Calculated properties

- Ti₂Cu₄Ni₂B (space group #139): GGA-PBEsol min. optical phonon freq. at Γ (imag. as negative) -51.79 cm⁻¹
- Ge₂BiSbSe₅ (space group #8), -0.5% [100] uniaxial strain: r²SCAN min. optical phonon freq. at Γ (imag. as negative) -74.19 cm⁻¹
- TaRuNiAl (space group #216): PET-OMat-S (machine-learned potential) min. optical phonon freq. at Γ (imag. as negative) 139.7 cm⁻¹
- Ti₄LiCu (space group #65), in the Zr₄LiCu lattice: GGA-PBEsol min. optical phonon freq. at Γ (imag. as negative) 26.83 cm⁻¹
- V2Co (space group I4/mcm): PET-OMat-S (machine-learned potential) min. optical phonon freq. at Γ (imag. as negative) 157.4 cm⁻¹
- Sc₃Zn₂Al (space group #164): HSE min. optical phonon freq. at Γ (imag. as negative) 96.87 cm⁻¹
- Be₂Cd₂STe₃ (space group #25), in the Be₂Hg₂STe₃ lattice: HSE min. optical phonon freq. at Γ (imag. as negative) 30.96 cm⁻¹
- normal spinel Zn₂SnO₄, in the Zn₂PbO₄ lattice: r²SCAN min. optical phonon freq. at Γ (imag. as negative) 102.2 cm⁻¹
- WGeSi (space group #107): HISS min. optical phonon freq. at Γ (imag. as negative) 190.5 cm⁻¹
- Cu3AgCl4 (space group I-42m), -0.8% biaxial strain in the (001) plane: r²SCAN min. optical phonon freq. at Γ (imag. as negative) 12.90 cm⁻¹
- Zn₂SeCl₂ (space group #164): HSE06+D3 min. optical phonon freq. at Γ (imag. as negative) 59.95 cm⁻¹
- CdHgZn₂Se₄ (space group #160): SOGGA min. optical phonon freq. at Γ (imag. as negative) 22.54 cm⁻¹